Simulation summary

r2SCAN run on ordered Sr0.25Ca0.75Te (Cmmm) finished: conventional cell volume (16 atoms) = 540.4 Å³
SCAN run on rock-salt scandium(III) nitride (Fm-3m) finished: conventional cell volume = 90.74 Å³, number of atoms in the cell = 8, volume per atom = 11.34 Å³